Computed values

Zr$_{2}$GeSiO$_{8}$ [I-4] was studied in PET-MAD-S 1.6 (machine-learned potential), where its volume of the unit cell (24 atoms) equals 243.9 Å³.

TiIr2Pt [P4/mmm] was studied in r2SCAN, where its cell volume equals 57.84 Å³ and its number of formula units Z equals 1.

Within HSE06, Cd$_{4}$Zn$_{2}$SeS$_{3}$Te$_{2}$ [C2] is found to have a unit-cell volume of 647.3 Å³ and a number of atoms in the cell of 24.

Within PBEsol, Cu5Sn3 [P-6m2] is found to have a volume of the unit cell of 131.3 Å³ and a number of formula units Z of 1.

Within HSE06, Pb$_{2}$SeTe [P3m1] is found to have a unit cell volume (4 atoms) of 160.8 Å³ and a volume per atom of 40.20 Å³.

Ag5Ge [Amm2] was studied in HSE12, where its cell volume (12 atoms) equals 211.3 Å³ and its volume per atom equals 17.61 Å³.

SnBi2Sb2Te7 [P3m1] was studied in rev-vdW-DF2, where its cell volume V (12 atoms) equals 400.8 Å³.

Within MS0, CsAsF$_{4}$ [C2] is found to have a unit cell volume of 258.0 Å³, a number of atoms in the cell of 12 and a volume per atom of 21.50 Å³.